- PtSSe (C2/m), +2.4% biaxial strain in the (100) plane, other dimensions held: r²SCAN+D3(BJ) (remark: without LO-TO splitting) highest Γ-point phonon frequency 327 cm^-1
- antifluorite Mg2Ge: r2SCAN (remark: without LO-TO splitting) highest Γ-point phonon frequency 262 cm^-1
- SrYBO4 (P2_1/m): r2SCAN (remark: without LO-TO splitting) highest Γ-point phonon frequency 959 cm^-1
- MnPd2As (Fm-3m): r2SCAN (remark: has imaginary modes; without LO-TO splitting) highest Γ-point phonon frequency 180 cm^-1
- Bi2MgRuO6 (P2_1/c): r2SCAN (remark: without LO-TO splitting) highest Γ-point phonon frequency 646 cm^-1
- SrLi2S2 (I4_1/amd): SevenNet-0+D3(BJ) (machine-learned potential) (remark: without LO-TO splitting) highest Γ-point phonon frequency 529 cm^-1